Computed values

| Crystal | Symmetry | Method | Remark | Net magnetic moment [μB/formula unit] |
|---|---|---|---|---|
| Ga$_3$Ge$_2$Te$_2$Zn | C2 | r2SCAN+rVV10 | - | 0.00 |
| Li$_6$MnNa$_2$O$_6$ | P6$_3$cm | PBE+U | - | 0.00 |
| Co$_3$Ge$_2$ | P-6m2 | r2SCAN+rVV10 | other calculations of this phase find no net moment | 2.76 |
| N$_{21}$Nb$_{15}$Si$_4$ | P-6m2 | r²SCAN | the magnetic order is undecided | 0.8 |
| NpPd2Si2 | I4/mmm | r²SCAN | not the ground state | 3.99 |
| NiAgAu2 | P4/mmm | r²SCAN | - | 0.00 |
| Li3Hg | Pm-3m | r²SCAN | - | 0.00 |
| dicalcium cuprate | Immm | rev-vdW-DF2 | - | 0.00 |
| GeNiSe | P2$_1$/c | r²SCAN | - | 0.00 |
| lanthanum selenite | Pnma | r²SCAN | - | 0.00 |
| B$_2$CoNi$_3$ | Fmm2 | GGA-PBEsol | other calculations of this phase find no net moment | 0.83 |
| BaGeMg$_3$N$_4$ | P-1 | HSE | - | 0.00 |